First-principles data

Within HSE06 + SOC, Bi2 Ca1 Te4 in R-3m, No. 166 is found to have a thermopower S (undoped, T = 300 K) of -153 μV K⁻¹, a thermopower S (undoped, T = 600 K) of -100 μV K⁻¹ and a thermopower S (undoped, T = 900 K) of -73 μV K⁻¹.

Within DFT-r2SCAN, Ge1 Pt2 Sn1 Sr1 in P4/nmm, No. 129 is found to have a DOS at the Fermi level (SOC included) of 0.41 per eV per atom.

Within DFT-HSE06, As2 Bi1 Cs1 Zn4 in P4/mmm, No. 123 (under uniaxial strain of +2% in the [001] direction, other dimensions fixed) is found to have a lowest ω_opt(Γ) (< 0 if imaginary) of -38.53 cm-1.

Within DFT-r2SCAN, Ga2 Rh1 Y8 in C2/m, No. 12 is found to have an average volume of yttrium atoms by Bader partitioning of 22.4 Å3, an average volume of rhodium atoms by Bader partitioning of 40.7 Å3 and an average volume of gallium atoms by Bader partitioning of 37.6 Å3.

Within DFT-r2SCAN, B2 Mn1 in Immm, No. 71 is found to have an electronic DOS at the Fermi energy of 0.17 per eV per atom.

Mg3 Ni1 O4 in R-3m, No. 166 was studied in DFT-r2SCAN, where its volume equals 9.2 Å³/atom.

Within DFT-r2SCAN, Ba1 Cu2 in P6/mmm, No. 191 is found to have a bulk modulus B of 43 GPa.

B4 Cr3 La1 O12 in R32, No. 155 was studied in r²SCAN+U (remark: without LO-TO splitting), where its maximum zone-center phonon frequency (no LO-TO splitting) equals 1343 cm-1.